Simulation summary

1. TaCr [Pm-3m]: vdW-DF3-opt2 unit cell volume 29.03 Å³, number of formula units Z 1